{"formula": "Sc2Cu2Zn", "sg": "Immm", "xc": "DFT (r2SCAN)", "volume of the conventional unit cell (Z = 2) [Å³]": 166.8}
{"formula": "indium aluminum nitride In₂AlN₃", "sg": "Pm", "xc": "HISS", "unit cell volume (12 atoms) [Å³]": 160.2}
{"formula": "Zn₃N₂ (trizinc dinitride)", "sg": "R3̄c", "xc": "DFT (r2SCAN)", "unit cell volume (hexagonal axes) [Å³]": 339.2, "number of formula units Z": 6}
{"formula": "ThCu2Sn2", "sg": "P4/nmm", "xc": "PET-OMat-S (machine-learned potential)", "unit cell volume [Å³]": 210.3, "number of atoms in the cell": 10}
{"formula": "bismuth aluminum oxide Bi₁₂AlO₂₀", "sg": "I23", "xc": "r2SCAN+rVV10", "unit-cell volume (66 atoms) [Å³]": 1008}
{"formula": "NdHfGeTaO8", "sg": "C2", "xc": "DFT (r2SCAN)", "unit-cell volume (24 atoms) [Å³]": 281.0}
{"formula": "WSi", "sg": "Pm-3m", "xc": "PET-MAD-S 1.6 (machine-learned potential)", "unit cell volume [Å³]": 28.03, "number of atoms in the cell": 2}
{"formula": "Na3TbTl4", "sg": "Im-3m", "xc": "DFT (r2SCAN)", "unit-cell volume [Å³]": 420.0, "number of atoms in the cell": 16}
{"formula": "palladium tin antimonide Pd₈SnSb₂", "sg": "C2/m", "xc": "PET-MAD-S 1.6 (machine-learned potential)", "volume of the unit cell [Å³]": 369.0, "number of formula units Z": 2, "volume per atom [Å³]": 16.77}
{"formula": "ordered In₀.₇₅Ga₀.₂₅", "sg": "Cmmm", "xc": "DFT (r2SCAN)", "unit cell volume (8 atoms) [Å³]": 194.6}
{"formula": "intermetallic Rh₈CoNi", "sg": "P2/m", "xc": "hybrid DFT (HSE06)", "remark": "doubtful", "cell volume V (10 atoms) [Å³]": 133.2}
{"formula": "indium hafnium nitride InHf₄N₃", "sg": "P6̄m2", "xc": "DFT (r2SCAN)", "volume of the conventional unit cell [Å³]": 113.8, "number of atoms in the cell": 8, "volume per atom [Å³]": 14.22}
{"formula": "Mn5Ga3", "sg": "P4/mmm", "xc": "DFT (r2SCAN)", "cell volume [Å³]": 112.2, "number of atoms in the cell": 8}
{"formula": "Nb2Mo2CO3", "sg": "P3m1", "xc": "DFT-PBEsol", "cell volume (Z = 1) [Å³]": 86.20}
{"formula": "BaRb₅CsSi₈O₂₀", "sg": "Cm", "xc": "DFT (r2SCAN)", "unit cell volume [Å³]": 1174, "number of atoms in the cell": 70}
{"formula": "BiLuSrBaO₆", "sg": "F4̄3m", "xc": "BLYP+D3", "conventional cell volume (Z = 4) [Å³]": 648.8, "volume per atom [Å³]": 16.22}
{"formula": "Al₁₆P₈I₁₃Br₁₁", "sg": "P1", "xc": "DFT (r2SCAN)", "volume of the conventional unit cell [Å³]": 1472, "number of formula units Z": 1, "volume per atom [Å³]": 30.66}
{"formula": "magnesium zinc oxide Mg₄ZnO₅", "sg": "I4/mmm", "xc": "rigid-ion Morse (force field)", "unit cell volume [Å³]": 188.7, "number of formula units Z": 2}
{"formula": "diamond-cubic germanium", "xc": "DFT (r2SCAN)", "unit cell volume (8 atoms) [Å³]": 182.7, "volume per atom [Å³]": 22.83}
{"formula": "intermetallic Rh₂VSn", "sg": "I4/mmm", "xc": "B3LYP", "cell volume V (Z = 2) [Å³]": 127.2, "volume per atom [Å³]": 15.90}
{"formula": "CaAl2Si2O7(OH)2·H2O", "sg": "Cmcm", "xc": "B3LYP", "unit cell volume [Å³]": 690.8, "number of atoms in the cell": 76, "volume per atom [Å³]": 9.090}
{"formula": "magnesium cadmium zinc sulfide Mg₃CdZn₂S₆", "sg": "Cm", "xc": "PET-OMAD-S (machine-learned potential)", "volume of the unit cell [Å³]": 522.1, "number of formula units Z": 2}
{"formula": "ZnCu₂GeSTe₃", "sg": "Amm2", "xc": "DFT (r2SCAN)", "cell volume V (Z = 4) [Å³]": 798.4, "volume per atom [Å³]": 24.95}
{"formula": "intermetallic Ba₂Zn₅Sn", "sg": "Cmcm", "xc": "DFT (r2SCAN)", "unit cell volume [Å³]": 797.8, "number of atoms in the cell": 32}
{"formula": "Ti3B4", "sg": "Immm", "xc": "DFT-PBEsol", "cell volume V [Å³]": 133.1, "number of atoms in the cell": 14, "volume per atom [Å³]": 9.510}
{"formula": "S", "sg": "P3221", "xc": "DFT (r2SCAN)", "conventional cell volume (3 atoms) [Å³]": 82.16}
{"formula": "yttrium aluminum gallium nitride YAl₂GaN₄", "sg": "Pm", "xc": "hybrid DFT (HSE06)", "cell volume (Z = 1) [Å³]": 99.11, "volume per atom [Å³]": 12.39}
{"formula": "yttrium zirconium scandium phosphide Y₂ZrScP₂", "sg": "Immm", "xc": "r2SCAN+D3(BJ)", "cell volume V [Å³]": 245.5, "number of formula units Z": 2, "volume per atom [Å³]": 20.46}
{"formula": "Mg3TeO6", "sg": "C2/c", "xc": "DFT (r2SCAN)", "unit cell volume [Å³]": 1332, "number of atoms in the cell": 120}
{"formula": "TbSI", "sg": "Pca2₁", "xc": "DFT-PBE", "volume of the unit cell (Z = 4) [Å³]": 347.8}
{"formula": "zirconium platinum sulfide ZrPtS₄", "sg": "P2/m", "xc": "PBE+D3(BJ)", "conventional cell volume (6 atoms) [Å³]": 117.8, "volume per atom [Å³]": 19.64}
{"formula": "intermetallic BaPt₂", "sg": "P6/mmm", "xc": "DFT-PBE", "unit-cell volume (Z = 1) [Å³]": 79.17}